| crystal | space group | system | experiment | functional | remark | result |
|---|---|---|---|---|---|---|
| Rb2NiCl6 | Fm-3m, no. 225 | - | - | r2SCAN+U+rVV10 | - | ΔE_hull 75 meV per atom; volumetric mass density 3.26 g/cm^3 |
| Ta6C5 | Cmmm, no. 65 | - | - | DFT-r2SCAN | - | net magnetic moment μ 0.00 μ_B/atom |
| CaPdGa | P21/c, no. 14 | (100) biaxial strain, ε = +2% | - | DFT-r2SCAN | - | longest center-to-vertex distance in the Ga coordination polyhedron 2.809 Å; strain component in the direction normal to (100) -1.907 % |
| NiCoCl4 | P2/m, no. 10 | - | - | r2SCAN+U+rVV10 | - | ΔE_hull 2 meV per atom; volumetric mass density 3.51 g/cm^3 |
| AuZrTe2 | Amm2, no. 38 | - | - | r2SCAN+rVV10 | - | color coordinate L* 70; CIE a* 0.00; CIELAB b* (+ yellow, − blue) -2; CIE 1976 a,b chroma 2 |
| Th5CoSb3(21-30) surface | P63/mcm, no. 193 | - | - | r2SCAN+rVV10 | - | E_surf 1.17 J m⁻² |
| Li4SrN2 | I41/amd, no. 141 | temp. 600 K | - | DFT-r2SCAN | - | median free path of the heat carriers 6.2 nm; median vg of heat-carrying phonons 3.3 km/s; median lifetime of heat-carrying phonons 1.3 ps |
| Co2Fe3Sb(PO4)6 | P1, no. 1 | - | - | r2SCAN+U | - | magnetisation μ0M 0.027 T |
| thortveitite-type Sc2Ge2O7 | - | - | refractive index = 1.847 | G0W0+BSE | - | binding energy of the lowest Q = 0 exciton 0.896 eV; energy of the lowest optically active exciton 6.497 eV; refractive index at 589 nm including excitonic effects 1.905 |
| VNi2Pt2 | C2/c, no. 15 | - | - | DFT-r2SCAN | - | magnitude of the V spin magnetic moment with spin-orbit coupling 0.00 μB |
| GaCrIrO6 | P42nm, no. 102 | - | - | r2SCAN+U | - | magnitude of the Cr spin magnetic moment with spin-orbit coupling 2.10 μB; magnitude of the Ir spin magnetic moment with spin-orbit coupling 0.26 μB |
| ZnSF | C2, no. 5 | - | - | DFT-HSE06 | - | calculated band gap 3.52 eV |
| Dy2Au2In | P4/mbm, no. 127 | - | - | DFT-r2SCAN | - | Dy 5d orbital occupancy per atom 2.2; dysprosium 5d band centre (filled states only, Fermi level at zero) -2.71 eV; Au 5d orbital occupancy per atom 9.5; gold 5d band centre (filled states only, Fermi level at zero) -5.25 eV; In 5s orbital occupancy per atom 1.2; indium 5s band centre (filled states only, Fermi level at zero) -5.58 eV |
| dolomite-type SrSn(BO3)2 | R-3 | (0001) surface, ending in half a plane of Sr over BO3, from the bulk band edges | - | DFT-HSE06 | - | CBM depth below vacuum -0.53 eV |
| CuMnCrS4 | Imma, no. 74 | - | - | DFT-r2SCAN | - | logarithmic derivative of the magnetic moment with respect to volume 0.89; B 93.0 GPa |
| YbAu2 | I4/mmm, no. 139 | hafnium atom occupying an ytterbium lattice site, 1 in every 9 substituted | - | DFT-r2SCAN | - | unit-cell parameter a 3.695 Å; unit-cell edge length c 8.998 Å; avg. dopant–NN distance (10 neighbors) 2.930 Å; relative change in volume per atom -1.699 % |
| TaNb3PN3 | Cm, no. 8 | - | - | DFT-r2SCAN | - | volumetric mass density 9.132 g/cm^3; average nearest-neighbor distance ⟨dNN⟩ 2.270 Å; unit-cell parameter a 11.07 Å; cell length b 2.956 Å; unit-cell edge length c 6.149 Å; β (conventional cell) 105.7 degrees |
| Ba8SrGa2 | C2/m, no. 12 | - | - | DFT-r2SCAN | - | C11 17.9 GPa; C12 8.5 GPa; C13 6.9 GPa; C22 16.7 GPa; C23 9.0 GPa; C33 18.7 GPa |
| CaS | - | Schottky defect pair, rock-salt | - | DFT-r2SCAN | not checked against measurements | formation energy for well-separated, fully charged defects 5.53 eV |
| BiTi8O7 | Cmmm, no. 65 | oxygen hopping between interstitial positions, path: the easiest | - | r2SCAN on a learned potential's paths | - | migration energy 1.23 eV |
| ThMn2GaGe | I4mm | - | - | DFT-r2SCAN | - | modulus of elasticity in shear 61 GPa; Young's modulus 150 GPa |
| Ga4AlN2As3 | R3m, no. 160 | (0001) biaxial strain, ε = +1% | - | DFT (LDA) | - | mean atomic volume 17.7 Å³/atom |
| K2BaBi2 | R-3m, no. 166 | - | - | r2SCAN+rVV10 | - | heat of formation -0.70 eV atom⁻¹ |
| CrO2F2 | P21/c | (001) surface, ending in F over O, from the bulk band edges | - | r2SCAN+rVV10 | - | CBM depth below vacuum 6.44 eV |